Simulation summary

[HSE06 hybrid DFT] ScInS2 in R-3m: energy of formation = -1.47 eV/atom
[optB88-vdW] intermetallic BaGa2Sn3 in P6/mmm, hexagonal: energy of formation = -0.28 eV/atom
[SevenNet-0 (machine-learned potential)] sodium tantalum niobium oxide Na4Ta3NbO12 in Im-3m, cubic: energy of formation = -2.61 eV/atom
[r2SCAN meta-GGA] NiPSe in Pmn21, orthorhombic: energy of formation = -0.33 eV/atom
[r2SCAN meta-GGA] NbRh in Pmma: energy of formation = -0.45 eV/atom
[r2SCAN meta-GGA] intermetallic SrNiIn3 in Pnma, orthorhombic: energy of formation = -0.40 eV/atom
[r2SCAN+U] Co2H3O9P3Pb in R3m, rhombohedral: energy of formation = -1.71 eV/atom
[r2SCAN meta-GGA] CuTaO3 in Pnma: energy of formation = -2.22 eV/atom
[r2SCAN+rVV10] marshite (CuI): energy of formation = -0.17 eV/atom; vs measured: formation enthalpy = -67.8 kJ/mol, or -0.351 eV/atom (marshite, 298 K)
[r2SCAN meta-GGA] CsNaI2 in P4/nmm: energy of formation = -1.71 eV/atom
[r2SCAN meta-GGA] F2O5Pa2Rb3 in I4/mmm, tetragonal: energy of formation = -3.27 eV/atom
[r2SCAN+U+rVV10] nickel iron chloride NiFe2Cl8 in C2/m, monoclinic: energy of formation = -0.98 eV/atom
[r2SCAN meta-GGA] intermetallic V2W3Al in C2/m, monoclinic: energy of formation = -0.08 eV/atom
[PET-OMat-S (machine-learned potential)] Zn6SeS5 in P31m: energy of formation = -0.80 eV/atom
[HSE06+D3(BJ)] Ga3In3S2SeTe3 in P1, triclinic: energy of formation = -0.49 eV/atom
[HSEsol] Cd8Sb15Si9 in C2, monoclinic, without spin polarization: energy of formation = 0.06 eV/atom
[r2SCAN meta-GGA] NPTi3 in Cmcm, orthorhombic: energy of formation = -1.55 eV/atom
[r2SCAN meta-GGA] ordered Mg0.5Zn0.5O in I-42d, tetragonal: energy of formation = -2.24 eV/atom
[r2SCAN meta-GGA] intermetallic WRu2Ir in Ama2, orthorhombic: energy of formation = -0.23 eV/atom
[r2SCAN+rVV10] C11H10Cl2N2O9 in P21212: energy of formation = -0.15 eV/atom
[r2SCAN meta-GGA] BBiZr2 in P63/mmc, hexagonal: energy of formation = -0.64 eV/atom
[r2SCAN meta-GGA] zinc manganese selenide Zn2MnSe3 in Cc, monoclinic: energy of formation = -0.87 eV/atom
[r2SCAN+rVV10] Al2Ge4O11 in P-1, triclinic: energy of formation = -2.19 eV/atom
[r2SCAN+rVV10, corrected for spin-orbit coupling] gold chloride AuCl3 in P21/c, monoclinic: energy of formation = -0.47 eV/atom; vs measured: formation enthalpy = -115 kJ/mol (298 K)